## c-boron nitride, C-on-N substitution
r2SCAN, against HSE06's band edges results
depth of C's deepest level: 1.45 eV
defect's acceptor level, above the valence-band top: 1.45 eV